{"compound": "RhNi6Zr2", "space_group": "C2/m", "method": "r²SCAN", "saturation magnetization [T]": 0.10, "P(EF) [%]": -23}
{"compound": "non-crystalline zinc gallium oxide (Ga/(Zn+Ga) = 0.37)", "method": "r²SCAN+rVV10", "remark": "a learned potential made the glass", "harmonic specific heat at 500 K [J/g·K]": 0.573, "harmonic specific heat at 600 K [J/g·K]": 0.590}
{"compound": "HfAl2", "space_group": "Fd-3m", "method": "r²SCAN", "shear modulus μ [GPa]": 107, "Young modulus [GPa]": 250}
{"compound": "Lu2Ba3O6", "space_group": "I4/mmm", "method": "r²SCAN", "directionally averaged hole effective mass (harmonic mean) [m_e]": 1.550}
{"compound": "VSrSeO6", "space_group": "P-31c", "method": "r²SCAN", "stiffness coefficient c11 [GPa]": 258, "stiffness coefficient c12 [GPa]": 128, "stiffness coefficient c13 [GPa]": 53.7, "stiffness coefficient c33 [GPa]": 127, "stiffness coefficient c44 [GPa]": 41.7, "stiffness coefficient c15 [GPa]": 22.5}
{"compound": "UBaSi2O8", "space_group": "Cmcm", "method": "r²SCAN", "formation enthalpy [eV atom⁻¹]": -3.23}
{"compound": "Al2LaCaSi2", "space_group": "P-3m1", "method": "r²SCAN", "formation enthalpy [eV atom⁻¹]": -0.56}
{"compound": "FeSi-type AlPt", "system": "+1.6% biaxial strain in the (111) plane, other dimensions held", "method": "CHGNet 0.3.0 (machine-learned potential)", "frequency of the lowest Γ-point optical mode (negative values denote imaginary frequencies) [cm⁻¹]": 43.20}
{"compound": "NiBaSb", "space_group": "P2_13", "method": "r²SCAN+rVV10", "orbital-resolved DOS at EF for Ba 5d (eV⁻¹ per Ba atom)": 0.29, "orbital-resolved DOS at EF for Ni 3d (eV⁻¹ per Ni atom)": 0.57, "orbital-resolved DOS at EF for Sb 5s (eV⁻¹ per Sb atom)": 0.017, "orbital-resolved DOS at EF for Sb 5p (eV⁻¹ per Sb atom)": 0.43}
{"compound": "Rh8YCa3", "space_group": "R3m", "method": "r²SCAN", "CIELAB lightness L*": 86, "color coordinate a*": 1, "yellowness (b*)": 9, "CIE 1976 a,b chroma": 9}
{"compound": "CuCaAsO4", "space_group": "Imma", "method": "r²SCAN", "shear modulus μ [GPa]": 38.3, "Young modulus [GPa]": 101, "Poisson's ratio ν": 0.31, "density ρ [g/cc]": 4.50, "B [GPa]": 81.3, "A^U": 0.91}
{"compound": "Zr2CoCu", "space_group": "Amm2", "method": "r²SCAN", "orbital-resolved DOS at EF for Zr 4d (eV⁻¹ per Zr atom)": 0.73, "orbital-resolved DOS at EF for Co 3d (eV⁻¹ per Co atom)": 0.32, "orbital-resolved DOS at EF for Cu 3d (eV⁻¹ per Cu atom)": 0.093}
{"compound": "PtTi3", "space_group": "Pm-3m", "method": "RPA@r²SCAN", "formation enthalpy [eV atom⁻¹]": -0.49}
{"compound": "CuEuTeO6", "space_group": "P-31c", "system": "at 300 K", "method": "r²SCAN", "50% thermal conductivity accumulation frequency [cm⁻¹]": 68, "90% thermal conductivity accumulation frequency [cm⁻¹]": 185}
{"compound": "Rb2Hg2IrO6", "space_group": "P-1", "method": "r²SCAN", "electron effective mass mn* (density of states) [m_e]": 6.0, "CB effective density of states at 300 K [cm^-3]": 3.7e+20, "splitting between the lowest CB and the next like-spin CB [eV]": 0.36, "hole effective mass [m_e]": 6.7, "hole density-of-states effective mass [m_e]": 7.3, "valence-band effective DOS at 300 K [cm^-3]": 4.9e+20}
{"compound": "Ag4Al3", "space_group": "Immm", "method": "r²SCAN", "average volume per atom [Å³/atom]": 16.3}
{"compound": "Sr3CaS4", "space_group": "P4/mmm", "system": "(110) surface, 8.8 Å film", "method": "r²SCAN", "E_vac − E_VBM [eV]": 4.77}
{"compound": "HgSiF6", "space_group": "R-3", "method": "r²SCAN", "asymmetry parameter η of the Si EFG tensor": 0.00, "electric field gradient Vzz at F [×10²¹ V/m²]": 13.4, "asymmetry parameter η of the F EFG tensor": 0.32}
{"compound": "SrCaB5O9Cl·H2O", "space_group": "P1", "method": "r²SCAN", "root-mean-square displacement of Sr along one axis at 0 K [angstrom]": 0.046, "root-mean-square displacement of Ca along one axis at 0 K [angstrom]": 0.051, "root-mean-square displacement of H along one axis at 0 K [angstrom]": 0.141, "root-mean-square displacement of B along one axis at 0 K [angstrom]": 0.051, "root-mean-square displacement of O along one axis at 0 K [angstrom]": 0.056, "root-mean-square displacement of Cl along one axis at 0 K [angstrom]": 0.063}
{"compound": "ZnPt6Nb", "space_group": "P4/mmm", "method": "r²SCAN", "electric field gradient Vzz at Nb [×10²¹ V/m²]": 0.44, "asymmetry parameter η of the Nb EFG tensor": 0.00, "magnitude of the Nb quadrupole coupling constant [MHz]": 3.41, "highest pure quadrupole resonance frequency of niobium [MHz]": 0.569, "electric field gradient Vzz at Zn [×10²¹ V/m²]": 0.96, "asymmetry parameter η of the Zn EFG tensor": 0.00}
{"compound": "Mg4Rh2GeSi", "space_group": "P-6m2", "method": "r²SCAN", "unscreened free-carrier plasma energy ħω_p [eV]": 5.15, "smallest principal Drude plasma energy ħω_p [eV]": 1.14, "lowest bulk plasmon energy [eV]": 16.57, "percentage of solar radiation absorbed by an opaque slab [%]": 43, "width of the hyperbolic region [eV]": 0.31}
{"compound": "pyrochlore Ta2Cd2O7", "system": "(211)-oriented surface", "method": "band alignment in G0W0 (on r²SCAN's bands)", "remark": "a learned potential puts a cut that couldn't be used 0.13 J/m² lower", "surface G0W0 electron affinity [eV]": 3.71, "G0W0 driving force for photocatalytic hydrogen evolution at pH 7 [eV]": 0.31, "depth of the G₀W₀ valence band maximum below the water oxidation level at pH 7 [eV]": 2.30, "limiting driving force for water splitting at pH 7 on the most stable surface (G0W0) [eV]": 0.31}
{"compound": "GaNi2Mg2", "space_group": "C2/c", "method": "r²SCAN", "shear modulus μ [GPa]": 41.4, "Young modulus [GPa]": 108, "Poisson's ratio ν": 0.30, "density ρ [g/cc]": 5.19, "B [GPa]": 87.4, "A^U": 0.41}
{"compound": "SnNb12Sb3", "space_group": "Pmmm", "method": "r²SCAN", "bulk modulus K [GPa]": 179}
{"compound": "Nb3ZrC4", "space_group": "R-3m", "system": "(01-12)-oriented surface, terminated by a half-occupied layer of C, with a half-occupied layer of Nb, a half-occupied layer of C and ZrNb beneath", "method": "r²SCAN", "WF [eV]": 4.53}
{"compound": "VCrO4", "space_group": "P2_1", "method": "r²SCAN + spin-orbit coupling", "magnetocrystalline anisotropy coefficient [MJ/m³]": 0.055, "magnetic anisotropy energy (MAE) [meV per magnetic atom]": 0.021, "magnetization due to electron spin [T]": 0.59}
{"compound": "clinopyroxene MnCaSi2O6", "method": "r²SCAN+U", "site-averaged Mn spin moment (incl. induced contributions) [Bohr magnetons]": 5}
{"compound": "Te (10-10)/ZnIn2Se4 (001) interface", "method": "r²SCAN+rVV10 with HSE06 band edges", "valence band step from ZnIn2Se4 to Te [eV]": 0.71, "conduction band step from ZnIn2Se4 to Te [eV]": -0.70}
{"compound": "FeSnF6·6H2O", "space_group": "R-3", "method": "r²SCAN+U+rVV10", "electron effective mass m* [m_e]": 0.74}
{"compound": "TaV5C3", "space_group": "C2/m", "method": "r²SCAN", "nearest-neighbour V–C distance [angstrom]": 1.98, "nearest-neighbour Ta–C distance [angstrom]": 2.07}
{"compound": "stillwellite-type LaSiBO5", "space_group": "P3_1", "system": "H_i center", "method": "r²SCAN with HSE06 band edges", "(+1/−1) defect level above the top of the valence band [eV]": 4.06, "(+1/−1) defect level below the bottom of the conduction band [eV]": 3.12}
{"compound": "monoclinic AlNa3F6", "method": "r²SCANh", "optical dielectric constant": 1.81}